Calculated properties

Q: What does dielectric-dependent PBE0 give for amorphous Si2Ta2O9 on GaN (remark: a learned potential made the glass)?
A: The calculated insulator band gap is 6.76 eV.

Q: What does r2SCAN meta-GGA give for HfZrNi2 in Amm2?
A: The bare plasma frequency ω_pl is 3.72 eV, the root mean square (RMS) electron velocity on the Fermi surface is 4.20 ×10⁵ m/s, the ρλ is 15.7 ×10⁻¹⁶ Ω m², the min. plasma freq. is 3.38 eV, the maximum Drude plasma frequency is 4.19 eV and the resistivity × MFP along the best axis is 12.3 ×10⁻¹⁶ Ω m².

Q: What does r2SCAN+rVV10 give for Mg (0001) [P63/mmc] on ScPtSb (100) [F-43m], lattice match 3 (remark: this method failed a lab check: work of separation)?
A: The work of separation is 1.60 J/m^2.

Q: What does HSE06 hybrid DFT give for Ag2 As1 Br6 Li1 in R3, No. 146?
A: The calculated E_g (direct) is 3.19 eV and the calculated E_g^SOC is 2.97 eV.

Task: estimate the r2SCAN+rVV10 result for a-GeTe4 (remark: a learned potential made the glass).
Answer: harmonic lattice specific heat C_V at 100 K 0.174 J/g·K, harmonic lattice specific heat C_V at 150 K 0.193 J/g·K, harmonic lattice specific heat C_V at 200 K 0.201 J/g·K, harmonic lattice specific heat C_V at 250 K 0.206 J/g·K, harmonic lattice specific heat C_V at room temperature 0.208 J/g·K and harmonic lattice specific heat C_V at 400 K 0.211 J/g·K

Q: What does r2SCAN meta-GGA give for Y4PdAl3 in P4/mmm?
A: The B_0 is 72 GPa.

Q: What does r2SCAN meta-GGA give for H9 K2 Mn1 in P-62m, No. 189?
A: The ratio of bulk to shear moduli (K/G) is 2.18, the v_l is 4.32 km s⁻¹, the transverse elastic wave velocity v_t is 2.30 km s⁻¹, the average sound velocity is 2.57 km s⁻¹, the θ_D is 345 K and the κ_min is 1.0 W/mK.

Q: What does r2SCAN meta-GGA give for In1 Ru5 V4 in P4/mmm, No. 123?
A: The intensity reflection coefficient at 450 nm is 63 %, the intensity reflection coefficient at 550 nm is 60 %, the intensity reflection coefficient at 633 nm is 61 % and the intensity reflection coefficient at 650 nm is 61 %.

Task: estimate the r2SCAN meta-GGA result for LaYPd2Ga2 in P-3m1.
Answer: absorption cross section per particle volume (C_abs/V) for a small sphere immersed in water, 400 to 700 nm 26 μm²/μm³ and absorption cross section per particle volume (C_abs/V) for a small sphere immersed in water, 700 to 1350 nm 5.8 μm²/μm³

Task: estimate the r2SCAN with HSE06 band edges result for Cu in an interstitial position in Au2 O11 Se4 in C2/c, No. 15 (remark: further charges may be stable).
Answer: zero-phonon line for electron capture in charge state +2 2.00 eV, lattice relaxation energy for electron capture by the +2 charge state 0.58 eV, average phonon energy ⟨ħω⟩ for electron trapping at a defect of charge +2 40 meV, PL band maximum ħω_max for radiative capture of a CBM electron in charge state +2 1.43 eV and free-to-bound emission linewidth at room temperature (electron capture in charge state +2) 0.44 eV

Q: What does r2SCAN meta-GGA give for Re on the Si site in a-La2Si2O7 (averaged over sites, E_F − E_v = 0, reservoirs hcp Re and elemental Si) (remark: the same calculation in HSE06 failed its lab check; a learned potential made the glass)?
A: The formation energy in charge state +3 is 0.65 eV, the formation energy in charge state +2 is 1.66 eV, the formation energy in charge state +1 is 3.57 eV, the formation energy in charge state 0 is 6.03 eV and the formation energy in charge state -1 is 9.18 eV.

Task: estimate the DFT (PBEsol) result for N4 Na2 Ti1 W1 in I-4, No. 82.
Answer: ε(0) 13.4

Task: estimate the r2SCAN meta-GGA result for Cu1 Sc2 Zn1 in Cmcm, No. 63.
Answer: 44 component of the elastic stiffness tensor in Voigt notation 42.8 GPa, 55 component of the elastic stiffness tensor in Voigt notation 60.7 GPa and 66 component of the elastic stiffness tensor in Voigt notation 39.8 GPa

Task: estimate the r2SCAN+rVV10 result for an ordered Cd0.5Zn0.5Se(100) slab in Pnma, No. 62 (outermost layer CdSe, subsurface Zn).
Answer: E − E_VBM of occupied surface states 0.48 eV and half the trace of the surface stress tensor (tensile positive) -0.1 N/m

Task: estimate the r2SCAN+rVV10 result for Ga2 Ni1 Te4 in P1, No. 1 (remark: without LO-TO splitting).
Answer: ω_max(Γ) 221 cm^-1

Q: What does r2SCAN+U give for As2 Ba1 Co2 O8 in P-1, No. 2?
A: The effective electron mass at 2° to the c direction is 0.41 m_e, the electron effective mass m* along a direction tilted 16° from the reciprocal axis b* is 0.45 m_e and the electron mass 18° off the a-axis is 0.51 m_e.